First-principles data

| Compound | Symmetry | Functional | Result |
|---|---|---|---|
| monoclinic WTiLa2S6 | P21, No. 4 | r2SCAN+rVV10 | unit cell volume 409.6 Å³; number of formula units Z 2 |
| KBC | P63/mmc | DFT (r2SCAN) | unit cell volume (Z = 2) 69.11 Å³; volume per atom 11.52 Å³ |
| triclinic TlAgNa2Br2Cl4 | P1, No. 1 | DFT (LDA) | unit cell volume 249.9 Å³; number of atoms in the cell 10 |
| Pb2BiTaO6 | P4/mmm | MACE-MPA-0 (machine-learned potential) | unit cell volume (10 atoms) 156.3 Å³ |
| Mg4PdCu3 | P4/mmm | r2SCAN-L | unit cell volume 123.2 Å³; number of formula units Z 1 |
| Ca2Zn3CdSe2Te4 | C2 | DFT (PBEsol) | unit cell volume 745.5 Å³; number of formula units Z 2; volume per atom 31.06 Å³ |
| orthorhombic Y2Ba2S5 | Cmcm, No. 63 | DFT (r2SCAN) | unit cell volume (Z = 4) 1000 Å³ |
| orthorhombic Cu5NiHo | Pnma, No. 62 | DFT (PBE) | unit cell volume 395.6 Å³; number of formula units Z 4 |
| tetragonal NbTi | P4/nmm, No. 129 | DFT (PBEsol) | unit cell volume 68.00 Å³; number of atoms in the cell 4 |
| monoclinic SnZnBeGeP4 | C2, No. 5 | PET-MAD-S 1.6 (machine-learned potential) | unit cell volume (16 atoms) 320.6 Å³ |
| orthorhombic IrCaGe2 | Cmcm, No. 63 | BEEF-vdW | unit cell volume 315.5 Å³; number of formula units Z 4 |
| hexagonal sodium diselenide | P63/mmc, No. 194 | LAK | unit cell volume 201.7 Å³; number of atoms in the cell 8 |
| WC-type molybdenum phosphide | - | DFT (LDA) | unit cell volume (2 atoms) 27.81 Å³; volume per atom 13.91 Å³ |
| rhombohedral TlAsTe2 | R3m, No. 160 | LC-ωPBE+SOC | unit cell volume (hexagonal axes) 370.4 Å³; number of atoms in the cell 12 |
| tetragonal BeK3F5 | I4/mcm, No. 140 | r2SCAN+rVV10 | unit cell volume (36 atoms) 524.9 Å³ |
| triclinic NbTiMn2La3CaO12 | P1, No. 1 | r2SCAN+U | unit cell volume 256.6 Å³; number of atoms in the cell 20 |